First-principles data

SnGe6C (P3m1), +2.25% [0001] uniaxial strain by r2SCAN => average transverse strain -0.360 %
Zr2Co2Sn (P4/mbm), -1.5% uniaxial strain along [001] by r2SCAN => average transverse strain 0.550 %
CsNaCd2Sb2 (P-3m1), -1.5% [1-100] uniaxial strain by r2SCAN => average transverse strain 0.538 %